First-principles data

Task: estimate the r2SCAN + SOC result for p-type carriers in chalcopyrite cadmium germanium phosphide.
Answer: maximum power factor per unit relaxation time (PF/τ) at 300 K 12 ×10¹⁰ W/(m K² s), maximum power factor per unit relaxation time (PF/τ) at 600 K 38 ×10¹⁰ W/(m K² s) and maximum power factor per unit relaxation time (PF/τ) at 900 K 64 ×10¹⁰ W/(m K² s)

Task: estimate the r2SCAN result for Ca3S2Te (P-3m1) (-2.25% biaxial strain in the (0001) plane).
Answer: lowest Γ-point phonon frequency excluding acoustic modes (imaginary reported as negative) 98.73 cm^-1, lattice thermal conductivity at 300 K, averaged over x, y and z 7.577 W m⁻¹ K⁻¹, phonon thermal conductivity κ<sub>ph</sub> in the plane normal to c at 300 K 8.154 W m⁻¹ K⁻¹, lattice contribution to the c-axis thermal conductivity at 300 K 6.423 W m⁻¹ K⁻¹ and isotopically pure lattice thermal conductivity κ<sub>pure</sub> at 300 K, averaged over x, y and z 7.863 W m⁻¹ K⁻¹

Q: What does r2SCAN+rVV10 give for C<sub>5</sub>H<sub>8</sub>Cl<sub>3</sub>GaN<sub>2</sub> (C2/c)?
A: The energy above hull (E<sub>hull</sub>) is 182 meV/atom, the cohesive energy (E<sub>coh</sub>) is 4.27 eV/atom and the density ρ is 1.91 g cm⁻³.

Q: What does r2SCAN + SOC give for electrons in Rb2Si2O5 (C2/c)?
A: The thermoelectric power (TEP) at 300 K with doping of 1e+18 per cubic centimetre is -397 μV/K and the thermoelectric power (TEP) at 300 K with doping of 1e+19 per cubic centimetre is -208 μV/K.

Task: estimate the r2SCAN result for WV<sub>3</sub>O<sub>8</sub> (Cmmm) (+1% isotropic strain within the (001) plane).
Answer: mean atomic volume 10 Å3/atom

Q: What does r2SCAN give for TiRh4Ir (Cmmm)?
A: The Drude plasma energy ħΩ_p is 5.24 eV, the root-mean-square Fermi velocity is 3.92 ×10⁵ m/s, the bulk resistivity × electron mean free path is 7.91 ×10⁻¹⁶ Ω m², the ħω_p,min is 4.26 eV, the highest plasma frequency ω<sub>p</sub> in any direction is 5.86 eV and the ρ<sub>0λ</sub> along the best axis is 6.67 ×10⁻¹⁶ Ω m².

Q: What does PBEsol give for BaRuO<sub>4</sub> (I4<sub>1</sub>/amd)?
A: The maximum site-projected spin moment is 1.003 Bohr magnetons and the median ħω of optical transitions is 4.831 eV.

Task: estimate the r2SCAN with HSE06 band edges result for crystalline IrNi deposited on a-Al<sub>2</sub>O<sub>3</sub>, with 2 O/nm² at the interface (remark: a learned potential made the glass; doubtful).
Answer: barrier height Φ<sub>Bp</sub> 3.087 eV

Task: estimate the HSEsol result for Mn2S3 (R-3c).
Answer: maximum site-projected spin moment 3.402 Bohr magnetons

Q: What does HSE06+D3 give for AgC2N3 (Cmcm) (remark: doubtful: two programs disagree under rev-vdW-DF2)?
A: The cell parameter a is 3.618 angstrom and the lattice constant b is 6.351 angstrom.

Q: What does r2SCAN give for MgZnBe<sub>2</sub>Te<sub>4</sub> (I-4)?
A: The mean atomic volume is 27 Å3/atom.

Task: estimate the r2SCAN+rVV10 result for Ba<sub>5</sub>Cd<sub>2</sub>As<sub>4</sub>O<sub>2</sub> (C2/m).
Answer: b-axis electron effective mass 0.17 mₑ, effective electron mass at 18° to the a direction 0.74 mₑ and electron effective mass in a direction tilted 18 degrees from the perpendicular to the ab plane 3.1 mₑ

Q: What does r2SCAN+rVV10 give for Cs<sub>3</sub>Sn<sub>4</sub>Br<sub>12</sub> (Im-3m)?
A: The Sn–Br nearest-neighbor distance is 2.84 angstrom and the Cs–Br nearest-neighbor distance is 3.95 angstrom.

Task: estimate the r2SCAN result for BiScTeO<sub>6</sub> (P-31c).
Answer: electron effective mass in the ab plane 0.51 mₑ and effective electron mass in the c direction 0.74 mₑ

Q: What does r2SCAN give for LaCuAl<sub>2</sub> (Cmcm)?
A: The resistivity × MFP, worst axis is 32.1 ×10⁻¹⁶ Ω m².

Task: estimate the HISS+SOC result for Ca<sub>2</sub>ScSbO<sub>6</sub>(010) (P2<sub>1</sub>/c) (5.6 Å thick).
Answer: surface ionization potential (IP) 7.1 eV

Q: What does HSE06 give for Ag<sub>2</sub>InAlTe<sub>4</sub>(101) (I-4) (top layer Ag, then Te, from the bulk band edges)?
A: The surface ionization potential (IP) is 5.5 eV.

Task: estimate the r2SCAN result for Sc<sub>4</sub>Pd<sub>2</sub>Ga<sub>5</sub> (P2/m).
Answer: resistivity × MFP, worst axis 25.9 ×10⁻¹⁶ Ω m²

Q: What does r2SCAN + SOC give for mobile electrons in Bi<sub>4</sub>SnS<sub>7</sub> (P-3m1) (remark: The undoped crystal's own electrons and holes change the coefficient by 10 μV/K or more up to 10¹⁸ per cm³ at 300 K, up to 10¹⁹ at 600 K and up to 10¹⁹ at 900 K, and the second set's often at heavier doping and lower temperature too. Those values hang on the gap, and on giving electrons and holes the same relaxation time. r2SCAN usually makes a gap too narrow. HSE06 gives these bands a gap of 0.50 eV)?
A: The thermoelectric power (TEP) at 900 K with doping of 1e+18 per cubic centimetre is -113 μV/K, the thermoelectric power (TEP) at 900 K with doping of 1e+19 per cubic centimetre is -121 μV/K and the thermoelectric power (TEP) at 900 K with doping of 1e+20 per cubic centimetre is -115 μV/K.

Task: estimate the r2SCAN result for EuAuIn<sub>4</sub> (Cmcm).
Answer: CIELAB lightness L* 86, a* 1, b* value 1 and C* 2

Task: estimate the HSE06 result for Y<sub>3</sub>Ga<sub>3</sub>Cr<sub>2</sub>O<sub>12</sub> (Ia-3d).
Answer: calculated min. direct gap 4.88 eV

Q: What does r2SCAN give for WFe<sub>2</sub>Pt<sub>3</sub> (P4/mmm)?
A: The average W Bader charge is 0.92 e, the average Fe Bader charge is 0.74 e and the average Pt Bader charge is -0.80 e.

Q: What does PBEsol give for Ba2NbIrO6 (Fm-3m)?
A: The bulk modulus B is 192 GPa.

Task: estimate the HSE06 result for Te 3d5/2 core electrons in Nb<sub>5</sub>Te<sub>4</sub> (I4/m).
Answer: binding energy relative to the Fermi level 570.64 eV

Task: estimate the r2SCAN with HSE06 band edges result for an Y<sub>3</sub>Ge<sub>5</sub>/GaN(000-1) Schottky contact (remark: this method failed its lab check).
Answer: barrier height Φ<sub>Bn</sub> 0.69 eV and barrier height Φ<sub>Bp</sub> 2.46 eV

Q: What does r2SCAN+rVV10 give for MgGa<sub>2</sub>Te<sub>4</sub> (I-4)?
A: The u<sub>rms</sub>,∥c(Mg, 298 K) is 0.140 angstrom, the rms thermal displacement of Mg atoms normal to the c axis at 298 K is 0.128 angstrom, the u<sub>rms</sub>,∥c(Ga, 298 K) is 0.114 angstrom, the rms thermal displacement of Ga atoms normal to the c axis at 298 K is 0.123 angstrom, the u<sub>rms</sub>,∥c(Te, 298 K) is 0.118 angstrom and the rms thermal displacement of Te atoms normal to the c axis at 298 K is 0.119 angstrom.

Q: What does r2SCAN give for V<sub>7</sub>Ni (Pm-3)?
A: The enthalpy of formation is -0.1 eV/atom.

Task: estimate the r2SCAN+rVV10 result for Cs2Sn2O3 (Pnma) (at 300 K).
Answer: median group velocity v<sub>g</sub> of the heat carriers in the direction of maximum thermal conductivity 1.6 km s⁻¹ and median phonon scattering time for heat-carrying modes in the direction of best heat conduction 12 ps

Q: What does r2SCAN+U give for Cu<sub>3</sub>Ta<sub>7</sub>O<sub>19</sub>(001) (P2<sub>1</sub>/m)?
A: The surface energy σ is 1.1 J m-2.

Q: What does r2SCAN+U give for PuH<sub>2</sub>CP<sub>2</sub>O<sub>6</sub> (C2/m)?
A: The magnetization M is 0.3 μB/atom.

Task: estimate the r2SCAN+U result for NiCoCm<sub>2</sub>O<sub>6</sub> (R-3).
Answer: total moment μ<sub>tot</sub> 3 μB per formula unit and magnetisation μ<sub>0M</sub> 0.32 T

Task: estimate the r2SCAN+rVV10 result for RbTaSBr<sub>4</sub> (C2).
Answer: energy above hull (E<sub>hull</sub>) 24 meV/atom, cohesive energy (E<sub>coh</sub>) 3.94 eV/atom, density ρ 4.81 g cm⁻³ and SOC-corrected formation energy -1.336 eV/atom